L10 GaMn(110) surface in #123 by r2SCAN -> surface energy per unit area 1.31 J m⁻²
Ba$_2$Cu$_3$PtSb$_4$ in #115 by r2SCAN -> V$_{zz}$ at the Ba nucleus -1.57 ×10²¹ V/m², η$_Q$(Ba) 0.73, absolute value of the nuclear quadrupole coupling constant of barium 8.96 MHz, highest Ba NQR frequency 4.86 MHz
La6Au5Sn in Cmmm by r2SCAN -> intraband plasma frequency 3.15 eV, v$_F$,rms 3.83 ×10⁵ m/s, electrical resistivity times electron MFP 20.8 ×10⁻¹⁶ Ω m², minimum plasma frequency 3.09 eV, largest intraband plasma frequency 3.19 eV, ρ$_{0λ}$ along the best axis 19.9 ×10⁻¹⁶ Ω m²
Ba$_2$CaSe$_4$Sr in #10 by TASK -> hole effective mass m$_h$* harmonically averaged over directions 0.651 m₀
Ca2P2Se6 in P21/c by r²SCAN shifted to the HSE06 gap -> refractive index n (λ → ∞) 2.50, optical permittivity ε$_{opt}$ 6.27, index of refraction n for 589 nm light 2.67, long-wavelength Δn 0.081, birefringence at a wavelength of 589 nm 0.093, Abbe no. 12
CaEu$_2$O$_6$U in #14 by HSE06 -> calculated smallest valence-to-conduction band separation at the same k-point 0.14 eV
La$_2$PdPt$_2$ in #71 by r2SCAN (remark: metallic, and in good metals electrons carry most of the heat) -> bulk/shear modulus ratio 3.65, longitudinal wave velocity 3.48 km s⁻¹, v$_t$ 1.56 km s⁻¹, Debye sound velocity v$_D$ 1.76 km s⁻¹, T$_D$ 184 K, lower limit of lattice thermal conductivity 0.45 W/m-K
tetragonal rutile O$_2$Sn, Al incorporated on the Sn sublattice adjacent to In incorporated on the Sn sublattice by HSE06 (remark: shallow levels aren't counted) -> lowest stable charge state q$_{min}$ -2 e
MgMnO$_3$ ilmenite by r²SCAN+U -> elastic stiffness C11 347 GPa, elastic stiffness C12 128 GPa, elastic stiffness C13 101 GPa, elastic stiffness C33 292 GPa, elastic stiffness C44 95.3 GPa, elastic stiffness C14 8.8 GPa
Sr4N2AtBr in R-3m by r²SCAN+rVV10 -> distance to the convex hull 4 meV atom⁻¹, mass density 5.36 g/cm3, E$_{form}$ (SOC) -1.357 eV/atom
B$_2$Ir$_2$Mg in #139 by r2SCAN -> real part ε$_1$ of the complex permittivity for 633 nm light 19, imaginary part of the dielectric constant at a wavelength of 633 nm 18
Y3In3ZrTe8 in R-3m by r²SCAN+rVV10 -> elastic stiffness C11 61.0 GPa, elastic stiffness C12 13.2 GPa, elastic stiffness C13 15.7 GPa, elastic stiffness C33 47.1 GPa, elastic stiffness C44 27.3 GPa, elastic stiffness C14 -10.5 GPa